DFT results

r2SCAN gives BaMg(CO3)2 (barium magnesium carbonate) in R-3m (remark: without LO-TO splitting) a top zone-centre optical mode of 1462 1/cm.
r2SCAN gives La2NIBr2 in Ima2 a formation energy per atom of -2.09 eV atom⁻¹.